First-principles data

Formula  Space group  Functional  Electronic permittivity  Refractive index  Birefringence  Reflectance below the gap  Electronic polarisability [Å³ per formula unit]
bismuth magnesium titanate (Bi2MgTiO6)  R3  HSE  5.41  2.33  0.091  0.159  17.9